Task: estimate the r2SCAN result for the (111) facet of Si2B11P [Cm, no. 8] (remark: may be polar).
Answer: surface energy 2.83 J/m²

Task: estimate the r2SCAN result for the (111) facet of Ru2CeB2 [Fddd, no. 70].
Answer: work function 3.02 eV

Task: estimate the r2SCAN result for Al4GaZn7 [P-3m1, no. 164].
Answer: states at the Fermi level per eV per atom of its element (Zn 3d) 0.010, states at the Fermi level per eV per atom of its element (Ga 4s) 0.11, states at the Fermi level per eV per atom of its element (Ga 4p) 0.22 and states at the Fermi level per eV per atom of its element (Al 3p) 0.24

Task: estimate the r2SCAN+rVV10 result for melt-quenched amorphous Sn0.49Zn0.26In0.25Ox (remark: a learned potential made the glass).
Answer: Cahill-Pohl minimum thermal conductivity at 300 K 0.93 W/(m K), Cahill-Pohl minimum thermal conductivity at high temperature 1.0 W/(m K), longitudinal speed of sound 5.06 km/s and transverse speed of sound 2.60 km/s